Computed values

(010) orthorhombic CaVO3 surface (Pnma), top layer CaO, then O
functional: r²SCAN
work function φ: 2.14 eV

HgTl (Pm-3m), (110) surface, 10.6 Å film
functional: optB86b-vdW
remark: doubtful
work function φ: 3.92 eV

PuGa2 (P6/mmm), (0001) surface, ending in 2 Ga over Pu
functional: r²SCAN
work function φ: 4.19 eV

(001) Ba4Zn3Al surface (Pmm2), top layer Ba, then Zn
functional: r²SCAN
work function φ: 1.91 eV

(10-10) CaCuSn surface (P-62m), thickness t = 19.1 Å
functional: HSE
work function φ: 3.05 eV

(10-11) TaRu3 surface (R-3m), top layer 2 Ru, then TaRu
functional: r²SCAN
work function φ: 4.57 eV

Co3InSn2 (P6/mmm), (0001) surface
functional: GGA-PBEsol
work function φ: 4.45 eV

(110) TiVO4 surface (Pmma), thickness t = 6.6 Å
functional: WC
work function φ: 5.25 eV

(10-13) TiNbB4 surface (P6/mmm)
functional: r2SCAN+rVV10
work function φ: 4.24 eV

(001) MgHfZrPd surface (P4mm), top layer Mg, then Pd
functional: r²SCAN
work function φ: 3.15 eV

(111) LaNiSi2 surface (Cmcm), spin-unpolarized
functional: r²SCAN
work function φ: 3.75 eV

(110) Y11Sn10 surface (I4/mmm), top layer a half layer of Sn, then 2 Sn and YSn2
functional: r²SCAN
work function φ: 4.29 eV

(10-11) EuCdSn surface (P63mc), top layer Eu, then Cd
functional: r²SCAN
work function φ: 2.77 eV

(110) Sc2CrB6 surface (Pbam), top layer B, then ScCrB
functional: r²SCAN
work function φ: 3.92 eV

CoNi2Al2, film with its surfaces parallel to the (001) planes, film thickness ~7 Å, plane indexed on the ordered lattice, Cu replacing the outermost Ni atoms
functional: HSE12s
remark: doubtful
work function φ: 4.39 eV

(110) NiPt4 surface (I4/m), top layer Ni, then Pt
functional: r²SCAN
work function φ: 4.74 eV